Calculated properties

| Crystal | Space group | Functional | Electron Frohlich coupling | Electron polaron binding [meV] | Electron polaron mass [m_e] | Hole Frohlich coupling | Mean longitudinal polar phonon [meV] |
|---|---|---|---|---|---|---|---|
| CsLi2BS3 | Pnma | r2SCAN | 4.54 | 112 | 4.0 | 6.62 | 23 |